DFT results

| formula | space group | theory | result |
|---|---|---|---|
| Ir2NbW | No. 47 | r2SCAN | Ir–Ir nearest-neighbor distance 2.74 Å; d_NN(W–Ir) 2.76 Å; d_NN(Nb–Ir) 2.80 Å |
| In4N5Pd3Sr8 | No. 71 | r2SCAN | d_NN(Pd–N) 1.92 Å; d_NN(Sr–N) 2.47 Å; In–In nearest-neighbor distance 3.07 Å |
| FeGaMg14 | No. 38 | r2SCAN | d_NN(Mg–Fe) 2.89 Å; d_NN(Mg–Ga) 2.92 Å; Mg–Mg nearest-neighbor distance 3.03 Å |
| AgF6Ru | No. 216 | r2SCAN | d_NN(Ru–F) 1.87 Å; d_NN(Ag–F) 2.78 Å |
| SrHf15O31 | P1 | r2SCAN | d_NN(Hf–O) 1.95 Å; d_NN(Sr–O) 2.26 Å |
| europium(II) sulfate (EuSO4) | No. 62 | r2SCAN | d_NN(S–O) 1.46 Å; d_NN(Eu–O) 2.51 Å |
| MnPd6V | No. 123 | r2SCAN | Pd–Pd nearest-neighbor distance 2.72 Å; d_NN(V–Pd) 2.72 Å; d_NN(Mn–Pd) 2.75 Å |
| (H3O)FeMo2O8·2H2O | No. 1 | r²SCAN+U+rVV10 | d_NN(O–H) 0.97 Å; d_NN(Mo–O) 1.71 Å; d_NN(Fe–O) 1.97 Å |
| CuMnPtS4 | Imma | r2SCAN | d_NN(Cu–S) 2.27 Å; d_NN(Mn–S) 2.38 Å; d_NN(Pt–S) 2.39 Å |
| C22H12Cl2 | No. 14 | r²SCAN+rVV10 | d_NN(C–H) 1.08 Å; C–C nearest-neighbor distance 1.36 Å; d_NN(C–Cl) 1.73 Å |
| Al2NiPd | No. 123 | r2SCAN | d_NN(Ni–Al) 2.50 Å; d_NN(Pd–Al) 2.64 Å |
| AgCaSn3 | No. 65 | r2SCAN | d_NN(Ag–Sn) 2.62 Å; d_NN(Ca–Sn) 3.50 Å |
| Ba4CuRe2O12 | C2/m | r²SCAN+U | d_NN(Re–O) 1.81 Å; d_NN(Cu–O) 2.02 Å; d_NN(Ba–O) 2.71 Å |
| Fe19GaN5 | P4/m | r2SCAN | d_NN(Fe–N) 1.90 Å; Fe–Fe nearest-neighbor distance 2.66 Å; d_NN(Fe–Ga) 2.68 Å |
| Mn3Al | Pmmm | r2SCAN | Mn–Mn nearest-neighbor distance 2.61 Å; d_NN(Mn–Al) 2.65 Å |
| EuLiO9P3 | No. 2 | r2SCAN | d_NN(P–O) 1.49 Å; d_NN(Li–O) 1.96 Å; d_NN(Eu–O) 2.48 Å |
| IrO8RhSr2 | No. 2 | r2SCAN | d_NN(Ir–O) 1.79 Å; d_NN(Rh–O) 1.87 Å; d_NN(Sr–O) 2.47 Å |
| Au2Pt2Zn3 | No. 12 | r2SCAN | d_NN(Pt–Zn) 2.55 Å; d_NN(Au–Zn) 2.66 Å |
| Sn2Sr8Zn | No. 12 | r2SCAN | d_NN(Sr–Sn) 3.36 Å; d_NN(Sr–Zn) 3.37 Å |
| Ce6Mg23Si | No. 225 | r2SCAN | d_NN(Ce–Si) 2.97 Å; Mg–Mg nearest-neighbor distance 2.98 Å |
| NaSScSe | No. 160 | r2SCAN | d_NN(Sc–S) 2.62 Å; d_NN(Sc–Se) 2.71 Å; d_NN(Na–S) 2.88 Å |
| Ni14PtSn | No. 38 | r2SCAN | Ni–Ni nearest-neighbor distance 2.43 Å; d_NN(Ni–Pt) 2.53 Å; d_NN(Ni–Sn) 2.53 Å |
| F5PuSr | No. 15 | r²SCAN+U | d_NN(Pu–F) 2.36 Å; d_NN(Sr–F) 2.51 Å |
| Mn5Pd6Zn | No. 71 | r2SCAN | d_NN(Pd–Zn) 2.67 Å; d_NN(Mn–Pd) 2.68 Å |
| BiCuSe3Sn | No. 11 | r²SCAN+rVV10 | d_NN(Cu–Se) 2.50 Å; d_NN(Bi–Se) 2.87 Å; d_NN(Sn–Se) 2.99 Å |
| IrSrZn3 | No. 12 | r2SCAN | d_NN(Ir–Zn) 2.51 Å; Zn–Zn nearest-neighbor distance 2.53 Å; d_NN(Sr–Zn) 3.21 Å |
| BaBi2O6 | No. 162 | r2SCAN | d_NN(Bi–O) 2.11 Å; d_NN(Ba–O) 2.73 Å |
| SrCo2Cl6 | C2/c | r²SCAN+U+rVV10 | d_NN(Co–Cl) 2.23 Å; d_NN(Sr–Cl) 2.88 Å |
| AgBaCl5Cu | No. 15 | r²SCAN+U+rVV10 | d_NN(Cu–Cl) 2.26 Å; d_NN(Ag–Cl) 2.45 Å; d_NN(Ba–Cl) 3.12 Å |
| Cl8CsNpPb2 | No. 2 | r²SCAN+rVV10 | d_NN(Pb–Cl) 2.70 Å; d_NN(Np–Cl) 2.72 Å; d_NN(Cs–Cl) 3.34 Å |
| CaCl6Co2 | No. 12 | r²SCAN+U+rVV10 | d_NN(Co–Cl) 2.24 Å; d_NN(Ca–Cl) 2.68 Å |
| Br6GeKNp | No. 163 | r²SCAN+rVV10 | d_NN(Ge–Br) 2.81 Å; d_NN(Np–Br) 2.89 Å; d_NN(K–Br) 3.23 Å |